Calculated properties

r²SCAN predicts that Sr3LaRhO6 [R-3c] has a Sr root mean square displacement (1D RMSD) at 298 K of 0.079 angstrom, a La root mean square displacement (1D RMSD) at 298 K of 0.071 angstrom, a Rh root mean square displacement (1D RMSD) at 298 K of 0.059 angstrom and an O root mean square displacement (1D RMSD) at 298 K of 0.086 angstrom.
r²SCAN gives monoclinic Rh4GaSi3 [Pm, no. 6] a net magnetization of 0.00 μB per atom.
r²SCAN with HSE06 band edges gives N on O's site in Ba2GeO4 [P21/c] (site 4e at 0.23 0.18 0.93) a ZPL (e⁻ capture at q = 0) of 3.28 eV, a reorganization energy for electron capture by the q = 0 defect of 1.12 eV, an avg. phonon energy (e⁻ capture at q = 0) of 48 meV, a lower bound on the electron–phonon coupling strength (Huang–Rhys S) for electron capture at defect charge 0 of 23.6 and a vertical emission energy for radiative electron capture by the 0 state of 2.15 eV.
PBEsol gives Ba3PbSn2O9 [P-3m1] an atomic volume of 14.6 Å3/atom.